Simulation summary

1. FeIr3 (#221), evaluated at temperature T = 300 K: r²SCAN median mean free path of heat-carrying phonons 17 nm, median group velocity of heat-carrying phonons 2.3 km s⁻¹, thermal-conductivity-weighted median phonon lifetime 8.6 ps
2. LiLuC (#216), in the unit cell of LiScC: r²SCAN average distance from each atom to its closest neighbor 2.303 angstrom, average nearest-neighbor distance at the 4-coordinate Lu site 2.303 angstrom
3. TcC5O5Br (#62): r²SCAN+rVV10 first-neighbor distance r(C–O) 1.13 angstrom, first-neighbor distance r(Tc–C) 1.91 angstrom, first-neighbor distance r(Tc–Br) 2.63 angstrom
4. Zr2Ir (#139): PBEsol formation enthalpy -0.6 eV atom⁻¹
5. Cs3PbCe3Te8 (R-3m): HSE06 theoretical energy band gap 0.0 eV
6. silver–ruthenium interface: r²SCAN interfacial energy γ 1.353 J m-2, work of separation W_sep 2.404 J m-2
7. CoTeO4 (P2/m): r²SCAN+U+rVV10 m*_DOS,h 6.9 m_0, VB effective density of states at 300 K 4.6e+20 cm⁻³, ΔE to next VB (same spin) 0.69 eV
8. Si3Se4 (#55), [010] axis strained uniaxially by -0.8%: r²SCAN lowest optical-branch frequency at the BZ center (negative for an imaginary mode) 37.44 cm⁻¹
9. CoAg (#164): HSE06 electronic DOS in a window of about ±0.4 eV centered on the Fermi energy 0.282 states/eV per atom, spin polarization around the Fermi energy -20.06 %, maximum local spin moment 2.314 Bohr magnetons
10. InGaUCl6 (#163): r²SCAN+U volume per atom 34 Å³/atom
11. γ-Sr2GeSe4, lanthanum replacing strontium, crystallographic site 4a located at 0, 0, 0: r²SCAN+rVV10 with HSE06 band edges number of unpaired electrons (q = +1) 0.00, number of unpaired electrons (q = 0) 1, number of unpaired electrons (q = -1) 0.00
12. SrCa5O6(10-1) (#12), terminated by SrCa5O6 over SrCa5O6: r²SCAN specific surface energy 0.7 J m-2